- AgSn2BrCl4 in C2/m: r2SCAN+rVV10 shifted to the HSE06 gap principal refractive index at 589 nm (axis inclined 28° to c) 2.35, refractive index at 589 nm for light polarized at 49° to a 2.56, nb(589 nm) 2.57
- CsLiPbSe2 in C2/m: r2SCAN+rVV10 shifted to the HSE06 gap principal refractive index at 589 nm (axis inclined 36° to c) 2.44, nb(589 nm) 2.55, refractive index at 589 nm for light polarized at 36° to a 2.66
- BaSr2PbCl8 in Pmmm: r2SCAN+rVV10 shifted to the HSE06 gap index of refraction along a at a wavelength of 589 nm 1.84, nb(589 nm) 1.85, c-axis refractive index at 589 nm 1.84
- C15H13ClN4O2 in P-1: r2SCAN+rVV10 shifted to the HSE06 gap principal refractive index at 589 nm (axis inclined 46° to c) 1.57, n (λ = 589 nm, E along another direction 46° from c) 2.01, refractive index at 589 nm for light polarized at 30° to a 2.07
- Tl2Np2ZrSe6 in C2/m: r2SCAN+rVV10 shifted to the HSE06 gap refractive index at 589 nm for light polarized at 3° to a 2.39, nb(589 nm) 2.66, index of refraction at 589 nm almost perpendicular to the ab-plane 3.00
- Rb4As2S5 in Cm: r2SCAN+rVV10 shifted to the HSE06 gap refractive index at 589 nm for light polarized at 9° to a 1.94, index of refraction at 589 nm almost perpendicular to the ab-plane 2.12, nb(589 nm) 2.13
- Ba4MgGe2N6 in Fddd: r2SCAN shifted to the HSE06 gap index of refraction along a at a wavelength of 589 nm 2.48, nb(589 nm) 2.43, c-axis refractive index at 589 nm 2.47
- Tl3As2Br9 in Cm: r2SCAN+rVV10 shifted to the HSE06 gap nb(589 nm) 2.69, refractive index at 589 nm for light polarized at 13° to a 2.70, principal refractive index at 589 nm (axis inclined 13° to c) 2.73
- C16H18OS in P-1: r2SCAN+rVV10 shifted to the HSE06 gap principal refractive index at 589 nm (27° from b) 1.68, refractive index at 589 nm for light polarized at 6° to a 1.81, principal refractive index at 589 nm (axis inclined 19° to c) 1.86
- FrHg3Cl7 in C2/m: r2SCAN+rVV10 shifted to the HSE06 gap refractive index at 589 nm for light polarized at 39° to a 1.84, nb(589 nm) 1.96, principal refractive index at 589 nm (axis inclined 37° to c) 2.15
- CsH4I3 in C2/m: r2SCAN+rVV10 shifted to the HSE06 gap principal refractive index at 589 nm (axis inclined 31° to c) 1.71, nb(589 nm) 1.78, refractive index at 589 nm for light polarized at 46° to a 3.77
- Sr2CrO5 in C2/m: r2SCAN shifted to the HSE06 gap refractive index (589 nm, nearly ⊥ bc plane) 2.19, nb(589 nm) 2.22, principal refractive index at 589 nm (axis inclined 7° to c) 2.29
- AgCuAl2Se4 in I-42m: r2SCAN shifted to the HSE06 gap refractive index for 589 nm light polarised normal to the c axis 2.63, c-axis refractive index at 589 nm 2.76
- ZnAlON in Pca21: r2SCAN shifted to the HSE06 gap index of refraction along a at a wavelength of 589 nm 1.99, nb(589 nm) 2.00, c-axis refractive index at 589 nm 2.01
- C3H14Cl5N in Cc: r2SCAN+rVV10 shifted to the HSE06 gap nb(589 nm) 1.60, refractive index at 589 nm for light polarized at 6° to a 1.60, index of refraction at 589 nm almost perpendicular to the ab-plane 1.61
- lithium hydrogen sulfide in Pmc21: r2SCAN shifted to the HSE06 gap index of refraction along a at a wavelength of 589 nm 1.77, nb(589 nm) 1.80, c-axis refractive index at 589 nm 1.80
- In2AlVO6 in R3: r2SCAN+U shifted to the HSE06 gap refractive index for 589 nm light polarised normal to the c axis 2.08, c-axis refractive index at 589 nm 2.00
- SrZnAsCl in R-3m: r2SCAN+rVV10 shifted to the HSE06 gap refractive index for 589 nm light polarised normal to the c axis 3.18, c-axis refractive index at 589 nm 2.59
- CH4O2N2 in P212121: r2SCAN+rVV10 shifted to the HSE06 gap index of refraction along a at a wavelength of 589 nm 1.65, nb(589 nm) 1.58, c-axis refractive index at 589 nm 1.64
- PmOI in P4/nmm: r2SCAN+rVV10 shifted to the HSE06 gap refractive index for 589 nm light polarised normal to the c axis 2.23, c-axis refractive index at 589 nm 2.11
- MnInF6 in P-1: r2SCAN+U shifted to the HSE06 gap principal refractive index at 589 nm (60° from b) 1.51, refractive index at 589 nm for light polarized at 36° to a 1.57, principal refractive index at 589 nm (47° from b) 1.59
- Cs2Mn(SeO4)2·6H2O Tutton's salt: r2SCAN+U shifted to the HSE06 gap refractive index at 589 nm for light polarized at 29° to a 1.56, nb(589 nm) 1.57, principal refractive index at 589 nm (axis inclined 13° to c) 1.58
- Bi4NiS7 in C2/m: r2SCAN shifted to the HSE06 gap index of refraction at 589 nm almost perpendicular to the ab-plane 3.59, refractive index at 589 nm for light polarized at 8° to a 4.32, nb(589 nm) 4.48
- AgB2PO6 in C2/c: r2SCAN+rVV10 shifted to the HSE06 gap refractive index at 589 nm for light polarized at 35° to a 1.70, nb(589 nm) 1.71, principal refractive index at 589 nm (axis inclined 14° to c) 1.75
- RbCaVS4 in P21/m: r2SCAN+rVV10 shifted to the HSE06 gap index of refraction at 589 nm almost perpendicular to the ab-plane 2.48, refractive index at 589 nm for light polarized at 5° to a 2.61, nb(589 nm) 2.64
- Li2ZnGeS4 in Pc: r2SCAN shifted to the HSE06 gap n(589 nm, E ⊥ ab) 2.21, nb(589 nm) 2.24, index of refraction along a at a wavelength of 589 nm 2.24
- ErPS in Pnma: r2SCAN shifted to the HSE06 gap index of refraction along a at a wavelength of 589 nm 3.92, nb(589 nm) 4.06, c-axis refractive index at 589 nm 3.20
- Ba2InAlSe5 in Cmc21: r2SCAN+rVV10 shifted to the HSE06 gap index of refraction along a at a wavelength of 589 nm 2.74, nb(589 nm) 2.66, c-axis refractive index at 589 nm 2.71
- C10H18CuN6S2 in P-1: r2SCAN+rVV10 shifted to the HSE06 gap refractive index at 589 nm for light polarized at 21° to a 1.66, principal refractive index at 589 nm (25° from b) 2.10, principal refractive index at 589 nm (axis inclined 30° to c) 2.66
- MgGeBr4 in R-3m: r2SCAN+rVV10 shifted to the HSE06 gap refractive index for 589 nm light polarised normal to the c axis 2.29, c-axis refractive index at 589 nm 2.23
- C8H14CuN4O8 in P21/c: r2SCAN+rVV10 shifted to the HSE06 gap principal refractive index at 589 nm (axis inclined 47° to c) 1.47, nb(589 nm) 1.69, refractive index at 589 nm for light polarized at 29° to a 1.75
- Ag2PdGaF6 in P-1: r2SCAN shifted to the HSE06 gap principal refractive index at 589 nm (38° from b) 1.83, refractive index at 589 nm for light polarized at 37° to a 1.88, principal refractive index at 589 nm (axis inclined 11° to c) 2.20